{"compound": "monoclinic C₁₆H₁₀HgN₄S₄", "space_group": "C2", "method": "r2SCAN+D3(BJ)", "remark": "doubtful", "directionally averaged hole effective mass (harmonic mean) [mₑ]": 8.625}
{"compound": "trigonal Zn₃Ca₃S₅Se", "space_group": "P3m1", "method": "DFT (LDA)", "directionally averaged hole effective mass (harmonic mean) [mₑ]": 0.408}
{"compound": "GaAl2P3", "space_group": "P3m1", "method": "DFT-PBEsol", "directionally averaged hole effective mass (harmonic mean) [mₑ]": 0.285}
{"compound": "rhombohedral MoLi₃S₃F₃", "space_group": "R3", "method": "DFT (LDA)", "directionally averaged hole effective mass (harmonic mean) [mₑ]": 0.384}
{"compound": "rhombohedral Sb₂S₂Se", "space_group": "R3m", "method": "DFT (LDA)", "directionally averaged hole effective mass (harmonic mean) [mₑ]": 0.190}
{"compound": "monoclinic Hg₂Cs₂Se₃", "space_group": "C2/m", "method": "DFT-r2SCAN", "directionally averaged hole effective mass (harmonic mean) [mₑ]": 0.490}
{"compound": "tetragonal BiAgLi₂S₄", "space_group": "I-42m", "method": "DFT-r2SCAN", "directionally averaged hole effective mass (harmonic mean) [mₑ]": 0.668}
{"compound": "scheelite LuNbO4", "space_group": "I41/a", "method": "MS1", "directionally averaged hole effective mass (harmonic mean) [mₑ]": 2.075}
{"compound": "B1 AlN", "system": "-1.5% uniaxial strain along [001]", "method": "TASK", "directionally averaged hole effective mass (harmonic mean) [mₑ]": 0.589}
{"compound": "ilmenite-type ZnGeO₃", "space_group": "R-3", "system": "+3% shear strain between [1-100] and [0001]", "method": "DFT (LDA)", "remark": "doubtful", "directionally averaged hole effective mass (harmonic mean) [mₑ]": 2.381}
{"compound": "KAgPbF6", "space_group": "P312", "method": "DFT-PBEsol", "remark": "doubtful", "directionally averaged hole effective mass (harmonic mean) [mₑ]": 9.023}
{"compound": "tetragonal AlGa₄P₅", "space_group": "I-4", "method": "mBJ", "directionally averaged hole effective mass (harmonic mean) [mₑ]": 0.314}
{"compound": "monoclinic MgSr₅Se₄S₂", "space_group": "C2/m", "method": "DFT-PBEsol", "directionally averaged hole effective mass (harmonic mean) [mₑ]": 0.427, "Hill-averaged shear modulus GH [GPa]": 30.34, "Young's modulus (Voigt–Reuss–Hill average) [GPa]": 75.50, "highest zone-center phonon frequency of the computed cell [cm-1]": 235.4, "Poisson's ratio from the Hill-averaged bulk and shear moduli": 0.244, "longitudinal sound speed in the polycrystalline material [km/s]": 4.575}
{"compound": "rhombohedral SrB₂PtO₆", "space_group": "R-3", "system": "-1.2% biaxial strain in the (0001) plane", "method": "DFT-PBEsol", "directionally averaged hole effective mass (harmonic mean) [mₑ]": 2.138, "E(ε) − E(0) [meV per atom]": 2.390, "avg. in-plane stress (+ = tension) [GPa]": -2.605}
{"compound": "monoclinic Ga₂In₂CdZnSe₄Te₄", "space_group": "C2", "method": "DFT-PBEsol", "directionally averaged hole effective mass (harmonic mean) [mₑ]": 0.192, "formation energy referenced to the C2 phases of CdInGaSe₂Te₂ and ZnInGaSe₂Te₂ [meV per atom]": 2.629}
{"compound": "orthorhombic Ga₂CaSe₂Te₂", "space_group": "Cccm", "system": "+3.6% biaxial strain in the (001) plane, other dimensions held", "method": "DFT-PBEsol", "directionally averaged hole effective mass (harmonic mean) [mₑ]": 0.554, "E(ε) − E(0) [meV per atom]": 18.60, "avg. in-plane stress (+ = tension) [GPa]": 2.760}